Calculated properties

[DFT-PBEsol] zirconium titanium arsenide ZrTiAs (space group I4/mmm): unit cell volume = 206.3 Å³, number of atoms in the cell = 12